Simulation summary

crystal  symmetry  functional  square root of the Fermi-surface average of v_F² [10⁵ m/s]  Drude plasma frequency for E ∥ a [eV]  unscreened plasma frequency along b [eV]  plasma frequency ω_p along c [eV]
orthorhombic Rb2Au3In  Pmma, orthorhombic  r2SCAN  6.38  2.05  1.99  1.99